With PET-OMat-S+D3(BJ) (machine-learned potential), we obtain for Ga5Al3TeSe7 in P3m1 (-2.25% biaxial strain in the (0001) plane) a V/N of 24.3 A^3/atom.
Calculations on rhombohedral Zn₇S₆Se in R3m with PET-OMAD-S+D3(BJ) (machine-learned potential) yield a V/N of 19.1 A^3/atom.
With r²SCAN, we obtain for monoclinic YMg₂Au₈ in C2/m a V/N of 18.2 A^3/atom.
Calculations on cubic NbVMo₂ in Fm3̄m with r²SCAN+SOC yield a V/N of 15.5 A^3/atom.
With r²SCAN, we obtain for monoclinic Ca₂Y₂O₅ in P2₁/m a V/N of 13.9 A^3/atom.
With r²SCAN, we obtain for trigonal SrNb₂Se₆ in P3̄1m a V/N of 28.5 A^3/atom.
Calculations on CaMg4Au2 in P42/mnm with r²SCAN yield a V/N of 21.9 A^3/atom.
Calculations on trigonal SrPbH₂O₂ClBr in P3m1 (uniaxially strained by +1.6% along [112̄0]) with r²SCAN yield a V/N of 19.6 A^3/atom.